Simulation summary

| Compound | Space group | Theory | Result |
|---|---|---|---|
| Sr2CaBiO6 | P21/c | r2SCAN | average Bader charge of Sr 1.63 e; average Bader charge of Ca 1.58 e; average Bader charge of Bi 2.60 e; average Bader charge of O -1.24 e |
| Ta6MnAl6 | R-3m | r2SCAN | average Bader charge of Ta 0.18 e; average Bader charge of Mn -2.39 e; average Bader charge of Al 0.22 e |
| ZrAl3 | Pmmn | r2SCAN | average Bader charge of Zr 0.91 e; average Bader charge of Al -0.30 e |
| Ca2Cu2Ag | C2/c | r2SCAN | average Bader charge of Ca 1.33 e; average Bader charge of Cu -0.81 e; average Bader charge of Ag -1.04 e |
| K3PuI6 | P21/c | r2SCAN+U | average Bader charge of K 0.85 e; average Bader charge of Pu 1.81 e; average Bader charge of I -0.73 e |
| Tl2UPu2S6 | C2/m | r2SCAN+rVV10 | average Bader charge of Tl 0.62 e; average Bader charge of U 2.10 e; average Bader charge of Pu 1.81 e; average Bader charge of S -1.16 e |
| Ba2SrBi6Ta6O27 | Immm | r2SCAN | average Bader charge of Ba 1.57 e; average Bader charge of Sr 1.64 e; average Bader charge of Bi 1.99 e; average Bader charge of Ta 3.01 e; average Bader charge of O -1.29 e |
| Ca5Pd6In | Immm | r2SCAN | average Bader charge of Ca 1.33 e; average Bader charge of Pd -1.18 e; average Bader charge of In 0.42 e |
| Ti2Si | Pnma | r2SCAN | average Bader charge of Ti 0.94 e; average Bader charge of Si -1.87 e |
| YScCr2O6 | R3 | r2SCAN+U | average Bader charge of Y 2.23 e; average Bader charge of Sc 2.10 e; average Bader charge of Cr 1.86 e; average Bader charge of O -1.34 e |
| Ba4TiSn3Si12O36 | P312 | r2SCAN | average Bader charge of Ba 1.71 e; average Bader charge of Ti 2.46 e; average Bader charge of Sn 2.71 e; average Bader charge of Si 3.33 e; average Bader charge of O -1.60 e |
| CsGdCoO3 | Cmcm | r2SCAN+U | average Bader charge of Cs 0.84 e; average Bader charge of Gd 2.09 e; average Bader charge of Co 1.18 e; average Bader charge of O -1.37 e |